compound  space group  case  theory  remark  result
MgScCuPt  P4mm  -  DFT-PBEsol  -  product of resistivity and electron mean free path along the c direction 8.456 10⁻¹⁶ Ω m²
YNi4Cu8  C2/m  neutral point defect V_Cu (10-fold site), 26-atom cell, from the pure elements  DFT-PBEsol  -  formation energy 1.42 eV
TaMnB4  P6/mmm  -  DFT-r2SCAN  metallic, and in good metals electrons carry most of the heat  ratio of bulk to shear moduli (K/G) 1.20; compressional wave velocity 6.86 km s⁻¹; transverse sound velocity 4.31 km s⁻¹; Debye sound velocity vD 4.74 km s⁻¹; ΘD 690 K; minimal lattice thermal conductivity (k_min) 2.1 W m⁻¹ K⁻¹
CaYF5  C2/c  -  DFT-r2SCAN  -  calculated band gap 7.98 eV
BaCeCuTeS2  Cmcm  -  r²SCAN+rVV10  -  abs(m_spin) on Ce (SOC) 1.00 Bohr magnetons
monoclinic NbAs2(001) on top of rhombohedral BaTiO3(11-20)  -  -  r²SCAN+rVV10  -  smallest cross-interface atomic separation 2.01 Å; interface dipole potential step ΔV 0.25 eV
Rb2MnTe2  Ibam  -  r²SCAN+rVV10  -  ΔE to next VB (same spin) 0.02 eV
SrC18  P-62m  -  r²SCAN+rVV10  -  DOS(EF) 0.12 per eV per atom